r²SCAN run on rock-salt chromium monosulfide finished: magnetic moment = 0.00 μB/formula unit
r²SCAN run on Zn5Au3La [Pnma] finished: total spin moment = 0.00 μB/formula unit
r²SCAN run on Pt3Zn2O8 [P-1] finished: magnetic moment = 0.00 μB per formula unit
HSEsol run on YPaO4 [R-3m] finished: total magnetic moment per formula unit = 0.00 μB